First-principles data

At the r2SCAN level, YAlGeO5 (Pbam) shows a largest Ge–ligand distance in the first coordination shell of 1.908 Å.